* Cmce Ga(001) on P4/mbm Hf3Si2(100): r²SCAN+rVV10 interface separation energy 3.27 J m⁻², shortest film–substrate distance 2.48 Å, work function of Ga minus that of Hf₃Si₂ 0.842 eV
* Sc5N4 [R-3m]: r²SCAN, quasi-harmonic to first order mean linear thermal expansion coefficient at 300 K from r2SCAN 7.0 10⁻⁶/K, linear thermal expansivity α averaged from 300 K to 1000 K using the r2SCAN meta-GGA 8.2 10⁻⁶/K, thermodynamic Gruneisen parameter γth at T = 300 K from the r2SCAN meta-GGA 1.24, r2SCAN thermal pressure coefficient at 300 K 3.11 MPa/K
* La3Pd4Si2 [C2/m]: r²SCAN N_5d(EF) of La in states/(eV·La atom) 0.61, N_4f(EF) of La in states/(eV·La atom) 0.096, N_4d(EF) of Pd in states/(eV·Pd atom) 0.26, N_3p(EF) of Si in states/(eV·Si atom) 0.94
* SrPdSb₂ [Cmcm]: r²SCAN+rVV10 width of the photon-energy range with hyperbolic dispersion 0.00 eV, ⟨ε2^inter⟩ (800–2500 nm) 25
* Ba2BiPdO6 [C2/m]: r²SCAN hull distance 112 meV atom⁻¹, crystal binding energy relative to isolated atoms 4.47 eV per atom, crystal density 7.05 g/cm³, heat of formation with spin-orbit effects included -1.673 eV per atom
* CsF, neutral F vacancy, rock-salt, charge 0, unpaired electrons: 1: RPA+ on HSE06's orbitals (remark: not checked against measurements) E_f relative to half a free F₂ molecule 6.34 eV
* Tl₂AlH₅ [P4/mmm]: HSE (remark: without LO-TO splitting) ω_max(Γ) 1483 cm-1
* double perovskite NaBa₂IO₆: r²SCAN constant-volume specific heat capacity at 298 K 0.380 J g⁻¹ K⁻¹
* K₃Y₃ZrS₈ [R3̄m]: r²SCAN+rVV10 electric field gradient Vzz at Zr 1.09 ×10²¹ V/m², ηQ(Zr) 0.00, Zr NQCC (absolute value) 4.65 MHz, highest NQR transition frequency for Zr 1.39 MHz
* HfSeS [P3m1], free holes: HSE06 + spin-orbit coupling peak relaxation-time-normalized power factor at 300 K 6.1 ×10¹⁰ W/(m K² s), peak relaxation-time-normalized power factor at 600 K 19 ×10¹⁰ W/(m K² s), peak relaxation-time-normalized power factor at 900 K 38 ×10¹⁰ W/(m K² s)
* PbS (111) covered by Ni (111): r²SCAN+rVV10 shortest film–substrate distance 2.68 Å, interface dipole barrier 1.15 eV
* Fe₄Pt₅Zn [P4/mmm]: r²SCAN volume per atom 13.9 Å^3/atom